Simulation summary

Crystal  Symmetry  Functional  Result
hexagonal hafnium palladium antimonide Hf6PdSb2  P-62m  r2SCAN  Sb 5p orbital occupancy per atom 3.6; centroid of the occupied Sb 5p PDOS (E_F = 0) -4.02 eV
tetragonal intermetallic CrCoPt6  P4mm  r2SCAN+rVV10  net magnetization 0.0 μB/atom
orthorhombic intermetallic RuNiGaAl  Pmmm  HISS  DOS near E_F (about ±0.4 eV) 0.155 states/eV per atom
HfZr2Rh  P4/mmm  r2SCAN  product of resistivity and electron mean free path along the least favourable axis 12.3 ×10⁻¹⁶ Ω m²